When Sr4Nb3O10 (I4/mmm) is calculated with DFT (r2SCAN), the daylight through a 10 nm film is 94 %, the width of hyperbolic range is 0.18 eV and the mean interband ε2 from 800 to 2500 nm is 9.3.
We ran DFT (r2SCAN) on Bi1 In2 O8 W1 (Cmmm) and found that its daylight through a 10 nm film is 80 %, its width of hyperbolic range is 1.02 eV and its mean interband ε2 from 800 to 2500 nm is 0.03.
When RbSrSnSe3 (Cmcm) is calculated with r2SCAN+rVV10, the daylight through a 10 nm film is 89 %, the width of hyperbolic range is 1.44 eV and the mean interband ε2 from 800 to 2500 nm is 0.00.
When Ga1 Se1 Y2 (R-3m) is calculated with DFT (r2SCAN), the daylight through a 10 nm film is 45 %, the width of hyperbolic range is 0.00 eV and the mean interband ε2 from 800 to 2500 nm is 19.
We ran DFT (r2SCAN) on ordered Sr2.5Ca0.5Ag (Immm) and found that its daylight through a 10 nm film is 56 %, its width of hyperbolic range is 0.00 eV and its mean interband ε2 from 800 to 2500 nm is 30.
When Ag5PdTe6 (C2/m) is calculated with r2SCAN+rVV10, the daylight through a 10 nm film is 54 %, the width of hyperbolic range is 0.00 eV and the mean interband ε2 from 800 to 2500 nm is 47.
We ran DFT (r2SCAN) on Au2 Ba2 Mg1 (Ibam) and found that its daylight through a 10 nm film is 41 %, its width of hyperbolic range is 0.00 eV and its mean interband ε2 from 800 to 2500 nm is 31.
We ran DFT (r2SCAN) on La1 Pd2 Pt1 (P4/mmm) and found that its daylight through a 10 nm film is 19 %, its width of hyperbolic range is 0.00 eV and its mean interband ε2 from 800 to 2500 nm is 0.77.